DFT results

compound, space group, functional, result
La3YIn4, "P4/mmm, #123", DFT-r2SCAN, cell volume (8 atoms) 238.4 Å³; volume per atom 29.80 Å³
BeSiN2, Pmc21, DFT-r2SCAN, cell volume (16 atoms) 132.6 Å³
Pb2GeZnTe4, "Cmmm, #65", DFT-PBEsol, cell volume 468.1 Å³; number of atoms in the cell 16; volume per atom 29.25 Å³
AgAlSnTe4, "I-4, #82", r2SCAN+rVV10, cell volume 461.7 Å³; number of atoms in the cell 14
LiCaCoH6, "F-43m, #216", DFT-HSE06, cell volume 307.6 Å³; number of atoms in the cell 36
Pt4GeSi, "P-6m2, #187", CHGNet 0.3.0 (machine-learned potential), cell volume (6 atoms) 93.81 Å³
La2ZnNiS6, "P1, #1", r2SCAN+rVV10, cell volume (Z = 8) 1674 Å³; volume per atom 20.93 Å³
GaInPAs, "Pmm2, #25", optB88-vdW, cell volume 102.0 Å³; number of atoms in the cell 4
body-centered tetragonal Sn, "I4/mmm, #139", rSCAN, cell volume (2 atoms) 54.45 Å³; volume per atom 27.22 Å³
CsGeCl3, "Cmc21, #36", r2SCAN+rVV10, cell volume (20 atoms) 614.8 Å³
PF5, "P4/n, #85", optB88-vdW, cell volume (Z = 2) 141.0 Å³; volume per atom 11.75 Å³
Sr2MnZnO2Se2, P3m1, PET-OMat-S (machine-learned potential), cell volume 175.6 Å³; number of atoms in the cell 8